monoclinic Fe7TiO12 [No. 12] / r2SCAN+U / maximum local magnetic moment: 3.94 μ_B / saturation magnetization: 0.76 T / min(E_non-FM) − EFM: -165 meV per magnetic atom
Ba2CuHgO4 [P4/mmm] / hybrid DFT (HSE06) / net spin moment: 0.00 μ_B/atom
cubic U4CoGa12 [No. 229] / DFT (r2SCAN) / mass per unit volume: 9.82 g/cm3 / E_compound − E_competing phases: -22 meV per atom / crystal binding energy relative to isolated atoms: 3.98 eV/atom / density of states at the Fermi level: 0.26 per eV per atom
rhombohedral KAcSn2O6 [No. 155] / DFT (r2SCAN) / mass per unit volume: 7.34 g/cm3 / E_compound − E_competing phases: -2 meV per atom / crystal binding energy relative to isolated atoms: 5.15 eV/atom